Calculated properties

Compound & Symmetry & Theory & Position of the main maximum of −Im(1/ε) in TD-DFT [eV] \\
\hline
cubic GaMo4Te4Se4 & F-43m, #216 & time-dependent r²SCAN & 19.6 \\
spinel AgIn5S8 & - & time-dependent r²SCAN & 16.5 \\
tetragonal ZrSiPo & P4/nmm, #129 & time-dependent r²SCAN & 17.5 \\